{"compound": "cubic InNb6Ta", "space_group": "Pm-3", "method": "DFT (r2SCAN)", "volume [Å3/atom]": 18.5}
{"compound": "monoclinic Y6Ge3AsS2", "space_group": "C2/m", "method": "DFT (r2SCAN)", "volume-normalized absorption cross section of a small nanosphere in water (400–700 nm) [μm²/μm³]": 18, "volume-normalized absorption cross section of a small nanosphere in water (700–1350 nm) [μm²/μm³]": 9.7}